Computed values

Within r2SCAN meta-GGA, NbSbTi (space group Pnma) is found to have a Vzz(Ti) of 4.07 ×10²¹ V/m², an asymmetry parameter of the electric field gradient at Ti of 0.70, a size of the Ti NMR quadrupolar coupling CQ of 24.3 MHz, a frequency of the uppermost Ti NQR line of 4.94 MHz, a Vzz(Nb) of 6.03 ×10²¹ V/m² and an asymmetry parameter of the electric field gradient at Nb of 0.72. CuPd3Si4Sr2 (space group P-4m2) was studied in r2SCAN meta-GGA, where its Vzz(Sr) equals 2.01 ×10²¹ V/m², its asymmetry parameter of the electric field gradient at Sr equals 0.24, its size of the Sr NMR quadrupolar coupling CQ equals 14.9 MHz, its frequency of the uppermost Sr NQR line equals 2.46 MHz, its Vzz(Cu) equals 0.82 ×10²¹ V/m² and its asymmetry parameter of the electric field gradient at Cu equals 0.00. Within r2SCAN+rVV10, NaAg2TcCl8 (space group P2/m) is found to have a Vzz(Tc) of 4.39 ×10²¹ V/m², an asymmetry parameter of the electric field gradient at Tc of 0.30, a size of the Tc NMR quadrupolar coupling CQ of 13.7 MHz and a frequency of the uppermost Tc NQR line of 2.27 MHz. Within r2SCAN+U, Ba2O9V5 (space group P4/mmm) is found to have a Vzz(Ba) of -1.57 ×10²¹ V/m², an asymmetry parameter of the electric field gradient at Ba of 0.88, a size of the Ba NMR quadrupolar coupling CQ of 8.93 MHz and a frequency of the uppermost Ba NQR line of 5.01 MHz. Within r2SCAN meta-GGA, Sr2Ag4Sn3Bi (space group P-4m2) is found to have a Vzz(Sr) of 1.90 ×10²¹ V/m², an asymmetry parameter of the electric field gradient at Sr of 0.30, a size of the Sr NMR quadrupolar coupling CQ of 14.0 MHz, a frequency of the uppermost Sr NQR line of 2.31 MHz, a Vzz(Bi) of -36.2 ×10²¹ V/m² and an asymmetry parameter of the electric field gradient at Bi of 0.00. Within r2SCAN meta-GGA, montebrasite (AlHLiO5P) is found to have a Vzz(Li) of 0.116 ×10²¹ V/m², an asymmetry parameter of the electric field gradient at Li of 0.79, a size of the Li NMR quadrupolar coupling CQ of 0.112 MHz, a frequency of the uppermost Li NQR line of 0.061 MHz, a Vzz(H) of 3.67 ×10²¹ V/m² and an asymmetry parameter of the electric field gradient at H of 0.08. Ag4Al5La2 (space group Fmmm) was studied in r2SCAN meta-GGA, where its Vzz(La) equals 8.39 ×10²¹ V/m², its asymmetry parameter of the electric field gradient at La equals 0.18, its size of the La NMR quadrupolar coupling CQ equals 41.8 MHz, its frequency of the uppermost La NQR line equals 8.92 MHz, its Vzz(Ag) equals -7.12 ×10²¹ V/m² and its asymmetry parameter of the electric field gradient at Ag equals 0.19. Fe5Co6Ge (space group Immm) was studied in r2SCAN meta-GGA, where its Vzz(Ge) equals -0.84 ×10²¹ V/m², its asymmetry parameter of the electric field gradient at Ge equals 0.20, its size of the Ge NMR quadrupolar coupling CQ equals 4.00 MHz and its frequency of the uppermost Ge NQR line equals 0.664 MHz. TbCuGe (space group P63mc) was studied in r2SCAN meta-GGA, where its Vzz(Cu) equals 6.79 ×10²¹ V/m², its asymmetry parameter of the electric field gradient at Cu equals 0.00, its size of the Cu NMR quadrupolar coupling CQ equals 36.1 MHz, its frequency of the uppermost Cu NQR line equals 18.1 MHz, its Vzz(Ge) equals 1.09 ×10²¹ V/m² and its asymmetry parameter of the electric field gradient at Ge equals 0.00. AuPdZr2 (space group Pmc2_1) was studied in r2SCAN meta-GGA, where its Vzz(Pd) equals 7.23 ×10²¹ V/m², its asymmetry parameter of the electric field gradient at Pd equals 0.01, its size of the Pd NMR quadrupolar coupling CQ equals 115 MHz and its frequency of the uppermost Pd NQR line equals 34.6 MHz. FPuS (space group P4/nmm) was studied in r2SCAN meta-GGA, where its Vzz(S) equals -2.24 ×10²¹ V/m², its asymmetry parameter of the electric field gradient at S equals 0.00, its size of the S NMR quadrupolar coupling CQ equals 3.75 MHz, its frequency of the uppermost S NQR line equals 1.88 MHz, its Vzz(F) equals 1.84 ×10²¹ V/m² and its asymmetry parameter of the electric field gradient at F equals 0.00. Within r2SCAN meta-GGA, Ca3CdS4 (space group P4/mmm) is found to have a Vzz(Cd) of -2.56 ×10²¹ V/m² and an asymmetry parameter of the electric field gradient at Cd of 0.00. YSc6Se8 (space group Fm-3m) was studied in r2SCAN meta-GGA, where its Vzz(Y) equals 0.00 ×10²¹ V/m², its Vzz(Sc) equals -0.44 ×10²¹ V/m², its asymmetry parameter of the electric field gradient at Sc equals 0.24, its size of the Sc NMR quadrupolar coupling CQ equals 2.37 MHz and its frequency of the uppermost Sc NQR line equals 0.504 MHz. strontium orthovanadate (space group R-3m) was studied in r2SCAN meta-GGA, where its Vzz(V) equals -0.84 ×10²¹ V/m², its asymmetry parameter of the electric field gradient at V equals 0.00, its size of the V NMR quadrupolar coupling CQ equals 1.06 MHz and its frequency of the uppermost V NQR line equals 0.226 MHz. Within r2SCAN+U, F5K2Ni (space group P4/mmm) is found to have a Vzz(K) of 2.24 ×10²¹ V/m², an asymmetry parameter of the electric field gradient at K of 0.20, a size of the K NMR quadrupolar coupling CQ of 3.26 MHz, a frequency of the uppermost K NQR line of 1.64 MHz, a Vzz(Ni) of -10.7 ×10²¹ V/m² and an asymmetry parameter of the electric field gradient at Ni of 0.00. Within r2SCAN meta-GGA, Hg2O7Ru2 (space group Fd-3m) is found to have a Vzz(Ru) of -1.06 ×10²¹ V/m², a size of the Ru NMR quadrupolar coupling CQ of 11.8 MHz and a frequency of the uppermost Ru NQR line of 3.46 MHz. Within r2SCAN meta-GGA, C2MgO6Rb (space group C2/c) is found to have a Vzz(Rb) of 4.91 ×10²¹ V/m², an asymmetry parameter of the electric field gradient at Rb of 0.22, a size of the Rb NMR quadrupolar coupling CQ of 15.9 MHz, a frequency of the uppermost Rb NQR line of 8.00 MHz, a Vzz(Mg) of -1.12 ×10²¹ V/m² and an asymmetry parameter of the electric field gradient at Mg of 0.21. Within r2SCAN meta-GGA, Cu3Hf2Pd4 (space group C2/m) is found to have a Vzz(Hf) of 8.47 ×10²¹ V/m², an asymmetry parameter of the electric field gradient at Hf of 0.30, a size of the Hf NMR quadrupolar coupling CQ of 690 MHz and a frequency of the uppermost Hf NQR line of 147 MHz. Within r2SCAN meta-GGA, Mn4Pt5Rh4 (space group I4/m) is found to have a Vzz(Mn) of -1.26 ×10²¹ V/m², an asymmetry parameter of the electric field gradient at Mn of 0.27, a size of the Mn NMR quadrupolar coupling CQ of 10.1 MHz, a frequency of the uppermost Mn NQR line of 2.98 MHz and a Vzz(Rh) of -1.84 ×10²¹ V/m². Ca2PtSi2 (space group P4/mbm) was studied in r2SCAN meta-GGA, where its Vzz(Ca) equals -1.93 ×10²¹ V/m², its asymmetry parameter of the electric field gradient at Ca equals 0.39, its size of the Ca NMR quadrupolar coupling CQ equals 1.91 MHz, its frequency of the uppermost Ca NQR line equals 0.403 MHz, its Vzz(Si) equals -3.44 ×10²¹ V/m² and its asymmetry parameter of the electric field gradient at Si equals 0.45. hexagonal Laves phase Be2V was studied in r2SCAN meta-GGA, where its Vzz(V) equals -1.94 ×10²¹ V/m², its asymmetry parameter of the electric field gradient at V equals 0.00, its size of the V NMR quadrupolar coupling CQ equals 2.44 MHz and its frequency of the uppermost V NQR line equals 0.524 MHz. C12H8Cl2N2 (space group P2_1/c) was studied in r2SCAN+rVV10, where its Vzz(N) equals -10.7 ×10²¹ V/m², its asymmetry parameter of the electric field gradient at N equals 0.34, its size of the N NMR quadrupolar coupling CQ equals 5.27 MHz, its frequency of the uppermost N NQR line equals 4.40 MHz, its Vzz(Cl) equals 34.6 ×10²¹ V/m² and its asymmetry parameter of the electric field gradient at Cl equals 0.11. Ca2Cs3H7 (space group I4/mmm) was studied in r2SCAN meta-GGA, where its Vzz(Ca) equals -0.49 ×10²¹ V/m², its asymmetry parameter of the electric field gradient at Ca equals 0.00, its size of the Ca NMR quadrupolar coupling CQ equals 0.479 MHz and its frequency of the uppermost Ca NQR line equals 0.103 MHz. AuLaNiSn2 (space group P4/nmm) was studied in r2SCAN meta-GGA, where its Vzz(La) equals 2.01 ×10²¹ V/m², its size of the La NMR quadrupolar coupling CQ equals 10.0 MHz, its frequency of the uppermost La NQR line equals 2.15 MHz and its Vzz(Ni) equals -1.25 ×10²¹ V/m².